Calculated properties

ZnCo2Ca (R3m, no. 160) by r²SCAN → states at the Fermi level 0.47 per eV per atom